Au2 Ca3 Si4 (space group C2/m, no. 12)
functional: r2SCAN
energy above the hull (EAH): 33 meV/atom
cohesive energy: 4.20 eV/atom
N(E_F): 0.36 per eV per atom
band-structure Sommerfeld coefficient γ_band: 7.56 mJ/(mol K²)
calculated density: 5.36 g/cm³
energy of formation including the spin-orbit interaction: -0.693 eV/atom

Ni2 Pd3 (space group P4/mmm, no. 123)
functional: r2SCAN+DMFT at 600 K with a fixed double counting
minimum of the magnetic-ion character at the VBM and at the CBM (DMFT, 0 if gapless or if the gap is set by a wide band): 0.00 %
electronic heat capacity coefficient by DMFT: 43.5 mJ/(mol K²)